Simulation summary

TiIn₂ (No. 65) by r2SCAN meta-GGA => g(E_F) 0.45 per eV per atom
PdPtB (No. 43) by r2SCAN meta-GGA => g(E_F) 0.28 per eV per atom
NaMnZrS₃ (No. 63) by r2SCAN meta-GGA => g(E_F) 0.24 per eV per atom
Mg₃Ag₄Ge (No. 139) by r2SCAN meta-GGA => g(E_F) 0.22 per eV per atom